{"compound": "ZrTi₂SnS₈", "space_group": "P2/m", "system": "neutral Sn antisite on the Ti site (site 2 of 2), periodic cell with 24 atoms", "method": "r²SCAN+D3(BJ)", "mean outward shift of the defect site's first shell of neighbours [Å]": 0.095, "largest shift of a host atom [Å]": 0.095}
{"compound": "Nb₂CN", "space_group": "P-6m2", "system": "neutral C vacancy (site 2 of 2), periodic cell with 48 atoms", "method": "DFT-r2SCAN", "mean outward shift of the defect site's first shell of neighbours [Å]": 0.060, "largest shift of a host atom [Å]": 0.060}
{"compound": "MgHf₃Pd₁₂", "space_group": "P4/mmm", "system": "neutral Hf vacancy (site 2 of 2), periodic cell with 32 atoms", "method": "DFT-r2SCAN", "mean outward shift of the defect site's first shell of neighbours [Å]": -0.028, "largest shift of a host atom [Å]": 0.156}
{"compound": "RbGeBr₂I", "space_group": "P2₁/m", "system": "neutral I vacancy, periodic cell with 30 atoms", "method": "DFT-HSE06", "mean outward shift of the defect site's first shell of neighbours [Å]": -0.267, "largest shift of a host atom [Å]": 0.433}